{"compound": "ordered Mg0.25Hg0.25Cd0.5S", "space_group": "I-42m", "system": "point defect Li(Hg)", "method": "r²SCAN+rVV10 with HSE06 band edges", "remark": "further charges may be stable", "emission bandwidth at room temperature for electron capture by a center of charge 0 [eV]": 0.48}
{"compound": "zircon-type ScAsO4", "space_group": "I41/amd", "system": "point defect N(O)", "method": "r²SCAN with HSE06 band edges", "remark": "further charges may be stable", "emission bandwidth at room temperature for electron capture by a center of charge 0 [eV]": 0.66}